Within SevenNet-0 (machine-learned potential), Pb4Si3 in R3m is found to have a conventional cell volume (hexagonal axes, Z = 6) of 1354 Å³.